DFT-HSE06 run on KTlAu2I4 (I222) finished: volume of the conventional unit cell = 671.1 Å³, number of formula units Z = 2
SG4 run on Zr2V2CN (P2/m) finished: volume of the unit cell = 79.67 Å³, number of atoms in the cell = 6